{"compound": "orthorhombic Ca₂Rh₂Zn", "space_group": "Immm, no. 71", "method": "GGA-PBEsol", "energy of formation [eV/atom]": -0.41}
{"compound": "Li4CaBi2", "space_group": "R-3m", "method": "PET-OMat-S+D3(BJ) (machine-learned potential)", "bulk modulus [GPa]": 30}
{"compound": "monoclinic BiSnSe₃", "space_group": "P2₁/m, no. 11", "method": "r2SCAN+rVV10", "states at the Fermi level per eV per atom of its element (Bi 6s)": 0.029, "states at the Fermi level per eV per atom of its element (Bi 6p)": 0.12, "states at the Fermi level per eV per atom of its element (Sn 5s)": 0.40, "states at the Fermi level per eV per atom of its element (Sn 5p)": 0.033, "states at the Fermi level per eV per atom of its element (Se 4p)": 0.32}
{"compound": "Al5As3S3", "space_group": "Pmm2", "system": "S on Al's site, site 1a at 0 0 0", "method": "r2SCAN with HSE06 band edges", "zero phonon line (hole capture at charge -1) [eV]": 1.21, "relaxation energy (hole capture at charge -1) [eV]": 0.24, "mean phonon energy (hole capture at charge -1) [meV]": 37, "lower bound on the Huang Rhys factor (hole capture at charge -1)": 6.5, "classical barrier to nonradiative capture (hole capture at charge -1) [eV]": 0.98, "emission peak if radiative (hole capture at charge -1) [eV]": 0.97}